Simulation summary

Stillinger-Weber (force field) gives Zn₄SSe₂Te in No. 25 a volume of the unit cell of 188.8 Å³, a number of atoms in the cell of 8 and a volume per atom of 23.60 Å³.
r2SCAN gives Cs₃Al₃OSe₅ in No. 2 a cell volume (Z = 2) of 796.6 Å³.
PET-OMat-S (machine-learned potential) gives Mo₂Re in No. 69 a unit cell volume (Z = 4) of 186.5 Å³ and a volume per atom of 15.54 Å³.
r2SCAN+rVV10 predicts that CrMo₂Te₄Se₂ in No. 160 has a cell volume V (hexagonal axes) of 638.5 Å³ and a number of formula units Z of 3.
LDA gives alpha-SnSe in No. 62 a unit cell volume of 205.2 Å³ and a number of formula units Z of 4.
PBEsol predicts that ScGa₂Al₂N₅ in No. 160 has a volume of the unit cell (hexagonal axes) of 346.8 Å³ and a number of atoms in the cell of 30.
r2SCAN+D3(BJ)-ATM predicts that SOCl₂ in No. 11 has a volume of the conventional unit cell (Z = 2) of 196.2 Å³ and a volume per atom of 24.52 Å³.
r2SCAN+U predicts that stishovite (SiO₂) has a unit cell volume of 46.74 Å³ and a number of formula units Z of 2.
HSE06 predicts that LiMnPO₄ in No. 62 has a unit cell volume (28 atoms) of 302.1 Å³.
r2SCAN predicts that KLiGeF₆ in No. 149 has a conventional cell volume (Z = 1) of 128.8 Å³ and a volume per atom of 14.32 Å³.
r2SCAN gives HfTa₆Mo₂ in No. 12 a volume of the conventional unit cell of 321.2 Å³ and a number of formula units Z of 2.
SevenNet-0 (machine-learned potential) gives dolomite (CaMgC₂O₆) a volume of the conventional unit cell (hexagonal axes) of 331.5 Å³ and a number of formula units Z of 3.
mBEEF gives CoPd in Pm-3m (remark: doubtful: the run may have ended in a false, metastable or unconverged electronic or spin state) a volume of the conventional unit cell of 26.21 Å³, a number of atoms in the cell of 2 and a volume per atom of 13.11 Å³.
r2SCAN gives filled skutterudite LaFe₄Sb₁₂ a unit cell volume (34 atoms) of 771.8 Å³ and a volume per atom of 22.70 Å³.
rev-vdW-DF2 gives WMo₂ReS₈ in No. 25 a volume of the conventional unit cell of 213.6 Å³ and a number of atoms in the cell of 12.
r2SCAN gives SrPdH₆ in No. 166 a cell volume V (hexagonal axes) of 248.4 Å³ and a number of formula units Z of 3.
rVV10 predicts that Hf₂PtS₄Se₂ in No. 156 has a cell volume V of 204.4 Å³ and a number of atoms in the cell of 9.
r2SCAN gives HfGe in No. 225 a volume of the unit cell (8 atoms) of 158.9 Å³.
PBEsol predicts that NbTiGe₂ in No. 47 has a cell volume V (Z = 1) of 64.04 Å³.
r2SCANh gives Ga₂₄SnSi₅O₄₈ in No. 10 a unit cell volume of 822.1 Å³, a number of atoms in the cell of 78 and a volume per atom of 10.54 Å³.
r2SCAN+rVV10 gives Sc₃RuLi₂ in No. 123 a conventional cell volume of 122.9 Å³ and a number of formula units Z of 1.
r2SCAN predicts that calcite-type GaBO₃ has a unit-cell volume (hexagonal axes, Z = 6) of 257.1 Å³ and a volume per atom of 8.570 Å³.
r2SCAN gives LaPt₂Zn₃ in No. 191 a cell volume (6 atoms) of 108.9 Å³.
LDA predicts that NaSr2O6I in Fm-3m has a cell volume (Z = 4) of 511.4 Å³.